First-principles data

1. C12H26Cl2N2O2 [P-1]: HSE06 calculated E$_{gap}$ 7.08 eV
2. CdPdBr5 [C2/c]: r2SCAN+rVV10 imaginary part of the dielectric constant due to interband transitions at 0.5 eV 0.15, imaginary part of the dielectric constant due to interband transitions at 0.75 eV 0.86, imaginary part of the dielectric constant due to interband transitions at 1 eV 1.7, imaginary part of the dielectric constant due to interband transitions at 1.25 eV 2.2, imaginary part of the dielectric constant due to interband transitions at 1.5 eV 2.8, imaginary part of the dielectric constant due to interband transitions at 2 eV 4.6
3. Ba$_{2}$InGaS$_{5}$ [Cmc2$_{1}$], electrons: HSE06+SOC Seebeck coefficient at 900 K and a carrier concentration of 1e+18 cm⁻³ -630 uV/K, Seebeck coefficient at 900 K and a carrier concentration of 1e+19 cm⁻³ -432 uV/K, Seebeck coefficient at 900 K and a carrier concentration of 1e+20 cm⁻³ -236 uV/K, Seebeck coefficient at 900 K and a carrier concentration of 1e+21 cm⁻³ -70 uV/K
4. WMo$_{3}$Se$_{4}$S$_{4}$ [P3m1]: r2SCAN+rVV10 average vibrational frequency of the tungsten atoms 174 cm^-1, average vibrational frequency of the molybdenum atoms 238 cm^-1, average vibrational frequency of the selenium atoms 201 cm^-1, average vibrational frequency of the sulfur atoms 311 cm^-1
5. Cs$_{4}$VSe$_{4}$ [P4$_{2}$/nmc]: r²SCAN mean atomic volume 41.4 Å³/atom
6. La$_{3}$Y$_{3}$Al$_{22}$ [Cm]: r²SCAN La 5d partial density of states at the Fermi level per eV per La atom 0.35, La 4f partial density of states at the Fermi level per eV per La atom 0.13, Y 4d partial density of states at the Fermi level per eV per Y atom 0.37, Al 3p partial density of states at the Fermi level per eV per Al atom 0.18
7. Mg$_{2}$TaN$_{3}$ [C2/c], electrons: HSE06+SOC (S²σ/τ)_max at T = 300 K 7.6 ×10¹⁰ W/(m K² s), (S²σ/τ)_max at T = 600 K 21 ×10¹⁰ W/(m K² s), (S²σ/τ)_max at T = 900 K 36 ×10¹⁰ W/(m K² s)
8. NbRhSi [Pnma], (111) surface plane: r²SCAN E$_{surf}$ 2.70 J/m²
9. AgTeSe$_{2}$ [I4mm]: r²SCAN wavelength of the reflectance dip 490 nm, dip reflectivity R$_{dip}$ 69 %
10. YZr$_{4}$N$_{4}$ [I4/m]: r²SCAN T$_{c}$ assuming an effective Coulomb repulsion μ* of 0.10 6.2 K, T$_{c}$ assuming an effective Coulomb repulsion μ* of 0.16 2.3 K
11. RhAu2In2Bi2 [C2/m]: r²SCAN principal EFG component V$_{zz}$ at the Rh site -4.42 ×10²¹ V/m², η$_{Q}$(Rh) 0.99, principal EFG component V$_{zz}$ at the In site 15.9 ×10²¹ V/m², η$_{Q}$(In) 0.64, In quadrupolar coupling constant C$_{Q}$ (absolute value) 297 MHz, max. NQR freq. (In) 47.8 MHz
12. TiMnP [Pnma]: r²SCAN principal EFG component V$_{zz}$ at the Ti site -1.40 ×10²¹ V/m², η$_{Q}$(Ti) 0.21, Ti quadrupolar coupling constant C$_{Q}$ (absolute value) 8.38 MHz, max. NQR freq. (Ti) 1.79 MHz, principal EFG component V$_{zz}$ at the Mn site -1.76 ×10²¹ V/m², η$_{Q}$(Mn) 0.70